Ru19Gd5P12 [P-62m, #189], 155Gd Mössbauer spectroscopy
functional: DFT-r2SCAN
mean IS (vs. SmPd3 source): 0.53 mm/s